First-principles data

GFN1-xTB (tight binding) gives Al₇N₂P₂As₃ in Cm, no. 8 a conventional cell volume (Z = 2) of 513.1 Å³. PET-OMAD-S (machine-learned potential) gives NiNbAl₂ in P4/mmm, no. 123 a unit cell volume (Z = 1) of 57.09 Å³. DFT-PBEsol predicts that Zr₄PdPtSi₄ in C2/m, no. 12 has a conventional cell volume of 332.5 Å³ and a number of formula units Z of 2. HSE06+D3 predicts that CuSe2Br in P21/c has a unit cell volume of 373.0 Å³, a number of formula units Z of 4 and a volume per atom of 23.31 Å³.